At the r2SCAN+rVV10 level, Cs2Y2ZrS6 (space group C2/m) shows a number of 5p electrons per cesium atom in filled states of 6.0, a centroid of the occupied Cs 5p PDOS (E_VBM = 0) of -7.84 eV, a number of 4d electrons per yttrium atom in filled states of 1.8, a number of 4d electrons per zirconium atom in filled states of 2.5, a number of 3p electrons per sulfur atom in filled states of 4.9 and a centroid of the occupied S 3p PDOS (E_VBM = 0) of -1.61 eV.
At the DFT (r2SCAN) level, Cu3Au-type Pb3Na shows a number of 6s electrons per lead atom in filled states of 1.8, an occupied Pb 6s band centre relative to E_F of -8.26 eV, a number of 6p electrons per lead atom in filled states of 2.4 and an occupied Pb 6p band centre relative to E_F of -2.27 eV.
According to DFT (r2SCAN), PuPd2Si2 (space group I4/mmm) has a number of 3p electrons per silicon atom in filled states of 2.8 and an occupied Si 3p band centre relative to E_F of -3.44 eV.
At the DFT (r2SCAN) level, YTeO4F (space group C2/m) shows a number of 2p electrons per oxygen atom in filled states of 4.9, a centroid of the occupied O 2p PDOS (E_VBM = 0) of -1.54 eV, a number of 2p electrons per fluorine atom in filled states of 5.6 and a centroid of the occupied F 2p PDOS (E_VBM = 0) of -1.71 eV.
At the DFT (r2SCAN) level, Y4CaS7 (space group Cm) shows a number of 4d electrons per yttrium atom in filled states of 1.7, a number of 3p electrons per sulfur atom in filled states of 4.9 and a centroid of the occupied S 3p PDOS (E_VBM = 0) of -2.07 eV.
At the r2SCAN+rVV10 level, InKRb2Cl4 (space group P2/m) shows a number of 5p electrons per indium atom in filled states of 0.8, a number of 3p electrons per chlorine atom in filled states of 5.7 and a centroid of the occupied Cl 3p PDOS (E_VBM = 0) of -2.25 eV.
At the DFT (r2SCAN) level, Sn6Ir4Zr (space group I-42m) shows a number of 5p electrons per tin atom in filled states of 2.6 and an occupied Sn 5p band centre relative to E_F of -4.10 eV.
According to DFT (r2SCAN), In2Ni9Gd (space group P4/mbm) has a number of 5d electrons per gadolinium atom in filled states of 2.4, an occupied Gd 5d band centre relative to E_F of -2.83 eV, a number of 4f electrons per gadolinium atom in filled states of 7.1, an occupied Gd 4f band centre relative to E_F of -5.07 eV, a number of 3d electrons per nickel atom in filled states of 8.8 and an occupied Ni 3d band centre relative to E_F of -2.10 eV.